## pseudo-orthorhombic CaAl2Si2O8
DD-r2SCANH results
computed band gap: 8.98 eV

## CsP2 (space group Cmcm)
r2SCAN+rVV10 results
current spin polarization (I_maj − I_min)/(I_maj + I_min): 0.0 %
v_F (rms): 6.06 10⁵ m/s
smallest principal plasma frequency: 0.27 eV
electron mean free path–resistivity product λρ_0: 65.5 10⁻¹⁶ Ω m²
ρλ along the best axis: 24.4 10⁻¹⁶ Ω m²
max. plasma freq.: 3.53 eV